Computed values

- YScN2 in P4/mmm: MACE-MPA-0 (machine-learned potential) unit cell volume (4 atoms) 53.15 Å³, volume per atom 13.29 Å³
- ZrAu in #129: DFT (r2SCAN) unit cell volume 79.72 Å³, number of atoms in the cell 4
- RbVP2O8 in #12: AM05 volume of the unit cell (24 atoms) 355.6 Å³, volume per atom 14.82 Å³
- Li2GeO3 in Cmc21: DFT (r2SCAN) unit cell volume 254.9 Å³, number of atoms in the cell 24
- Sc6ZnTe2 in #189: DFT (r2SCAN) volume of the conventional unit cell 201.3 Å³, number of atoms in the cell 9
- Ta5B2C4 in #71: DFT (r2SCAN) volume of the unit cell (Z = 2) 229.7 Å³
- CaLi2InS4 in I-42m: hybrid DFT (HSE06) volume of the conventional unit cell (16 atoms) 336.5 Å³
- NiSnF6 in #148: hybrid DFT (HSE06) conventional cell volume (hexagonal axes) 335.3 Å³, number of atoms in the cell 24
- Cd3SnS2Te2 in #123: PET-OMat-S (machine-learned potential) cell volume V 209.5 Å³, number of atoms in the cell 8, volume per atom 26.19 Å³
- PtPdNi2SiGe3 in #6: DFT (r2SCAN) cell volume (8 atoms) 115.8 Å³
- copper(III) fluoride (CuF3) in #182: PET-MAD-S 1.6 (machine-learned potential) unit-cell volume (Z = 2) 85.01 Å³, volume per atom 10.63 Å³
- WZn7 in #225: HSEsol cell volume V (Z = 4) 454.7 Å³
- Au2CuCl3 in #164: optB88-vdW volume of the conventional unit cell 117.0 Å³, number of formula units Z 1
- Ti3ZnC in Pm-3m: DFT (r2SCAN) cell volume (5 atoms) 71.40 Å³, volume per atom 14.28 Å³
- Hf2PbSiO8 in #35: DFT (r2SCAN) volume of the conventional unit cell 278.0 Å³, number of formula units Z 2
- CdFe3N4 in #7: DFT (PBEsol) unit cell volume 166.3 Å³, number of atoms in the cell 16